First-principles data

| Formula | Symmetry | experiment | Theory | Result |
|---|---|---|---|---|
| 9R-RhBaO3 | - | - | DFT (r2SCAN) | energy above hull 7 meV/atom; cohesive energy 5.06 eV/atom; states at Fermi level 0.26 per eV per atom; unenhanced Sommerfeld coefficient 3.05 mJ/(mol K²); density 6.85 g/cm³ |
| cubic BiNi4Sb12 | #204 | - | DFT (r2SCAN) | energy above hull 81 meV/atom; cohesive energy 3.08 eV/atom; states at Fermi level 0.58 per eV per atom; unenhanced Sommerfeld coefficient 23.5 mJ/(mol K²); density 7.97 g/cm³; formation energy with spin-orbit coupling -0.062 eV/atom |
| tetragonal Rh2ErGe2 | #139 | - | DFT (r2SCAN) | energy above hull 0.0 meV/atom; states at Fermi level 0.47 per eV per atom; unenhanced Sommerfeld coefficient 5.55 mJ/(mol K²); density 10.04 g/cm³ |
| rhombohedral AuAg4Ba10 | #166 | - | DFT (r2SCAN) | energy above hull 58 meV/atom; cohesive energy 2.55 eV/atom; states at Fermi level 1.12 per eV per atom; unenhanced Sommerfeld coefficient 39.6 mJ/(mol K²); density 5.02 g/cm³; formation energy with spin-orbit coupling -0.203 eV/atom |
| tetragonal Al2Fe2YB | #123 | - | DFT (r2SCAN) | energy above hull 79 meV/atom; cohesive energy 4.82 eV/atom; states at Fermi level 0.49 per eV per atom; unenhanced Sommerfeld coefficient 6.96 mJ/(mol K²); density 5.01 g/cm³ |
| monoclinic ZnNi6Fe3 | #11 | - | DFT (r2SCAN) | energy above hull 34 meV/atom; cohesive energy 4.45 eV/atom; states at Fermi level 0.59 per eV per atom; unenhanced Sommerfeld coefficient 13.9 mJ/(mol K²); density 8.72 g/cm³ |
| TaCrB3 | Cmcm | - | DFT (r2SCAN) | energy above hull 13 meV/atom; cohesive energy 6.61 eV/atom; states at Fermi level 0.37 per eV per atom; unenhanced Sommerfeld coefficient 4.40 mJ/(mol K²); density 9.78 g/cm³; formation energy with spin-orbit coupling -0.600 eV/atom |
| tetragonal Ti2ZrScAs2 | #107 | - | DFT (r2SCAN) | energy above hull 0.0 meV/atom; cohesive energy 5.25 eV/atom; states at Fermi level 0.38 per eV per atom; unenhanced Sommerfeld coefficient 5.40 mJ/(mol K²); density 5.94 g/cm³ |
| tetragonal Ir2NbHfCa | #119 | - | DFT (r2SCAN) | energy above hull 8 meV/atom; cohesive energy 6.52 eV/atom; states at Fermi level 0.53 per eV per atom; unenhanced Sommerfeld coefficient 6.25 mJ/(mol K²); density 10.89 g/cm³; formation energy with spin-orbit coupling -0.700 eV/atom |
| hexagonal Co6ZrGe6 | #191 | density = 8.45 g/cm³ | DFT (r2SCAN) | energy above hull 60 meV/atom; cohesive energy 4.59 eV/atom; states at Fermi level 0.52 per eV per atom; unenhanced Sommerfeld coefficient 16.0 mJ/(mol K²); density 8.72 g/cm³ |
| orthorhombic Co6CrTi5 | #65 | - | DFT (r2SCAN) | energy above hull 0.0 meV/atom; cohesive energy 4.96 eV/atom; states at Fermi level 0.41 per eV per atom; unenhanced Sommerfeld coefficient 11.6 mJ/(mol K²); density 6.83 g/cm³ |
| tetragonal AuRh2Zr2 | #127 | - | DFT (r2SCAN) | energy above hull 40 meV/atom; cohesive energy 5.91 eV/atom; states at Fermi level 0.66 per eV per atom; unenhanced Sommerfeld coefficient 7.80 mJ/(mol K²); density 10.84 g/cm³; formation energy with spin-orbit coupling -0.775 eV/atom |
| HfZrTiNi2Pd2As4 | Pm | - | DFT (r2SCAN) | energy above hull 20 meV/atom; cohesive energy 4.98 eV/atom; states at Fermi level 0.13 per eV per atom; unenhanced Sommerfeld coefficient 3.4 mJ/(mol K²); density 8.70 g/cm³; formation energy with spin-orbit coupling -0.821 eV/atom |
| SrPd2Al | P63/mmc | - | DFT (r2SCAN) | energy above hull 23 meV/atom; cohesive energy 4.17 eV/atom; states at Fermi level 0.42 per eV per atom; unenhanced Sommerfeld coefficient 3.96 mJ/(mol K²); density 6.18 g/cm³ |
| tetragonal Sn2PdRuMg2Li2 | #115 | - | DFT (r2SCAN) | energy above hull 12 meV/atom; cohesive energy 3.36 eV/atom; states at Fermi level 0.44 per eV per atom; unenhanced Sommerfeld coefficient 8.32 mJ/(mol K²); density 6.37 g/cm³; formation energy with spin-orbit coupling -0.426 eV/atom |
| monoclinic Sn2CuRhLa | #11 | - | DFT (r2SCAN) | energy above hull 9 meV/atom; cohesive energy 4.62 eV/atom; states at Fermi level 0.49 per eV per atom; unenhanced Sommerfeld coefficient 5.75 mJ/(mol K²); density 8.28 g/cm³; formation energy with spin-orbit coupling -0.665 eV/atom |